Simulation summary

Within r2SCAN, MgHg3S4 (R3m) (+2.4% biaxial strain in the (0001) plane, other dimensions held) is found to have an E_strain of 11.38 meV/atom and a half-trace of the in-plane stress tensor (compression negative) of 2.931 GPa.

HfWSi (P-62m, #189) was studied in r2SCAN, where its compression modulus equals 207 GPa.

Within r2SCAN, Nb3AuGa (P213, #198) is found to have an absorptive part of the interband relative permittivity at 0.5 eV of 102, an absorptive part of the interband relative permittivity at 0.75 eV of 71, an absorptive part of the interband relative permittivity at 1 eV of 48, an absorptive part of the interband relative permittivity at 1.25 eV of 42, an absorptive part of the interband relative permittivity at 1.5 eV of 41 and an absorptive part of the interband relative permittivity at 2 eV of 30.

Within r2SCAN, Ru5IrGa6 (Immm, #71) is found to have a shear elastic modulus of 102 GPa, a Young's modulus (Y) of 267 GPa, a negative ratio of transverse to axial strain of 0.31, a mass per unit volume of 11.4 g/cm3, a bulk modulus of 230 GPa and a Ranganathan–Ostoja-Starzewski anisotropy index of 0.15.